First-principles data

compound; symmetry; functional; result
Ca4NiO5; No. 71; r²SCAN+U; "cell volume 257.0 Å³; number of atoms in the cell 20; volume per atom 12.85 Å³"
Cr2TaNbO8; P2; r2SCAN; "cell volume 143.6 Å³; number of formula units Z 1"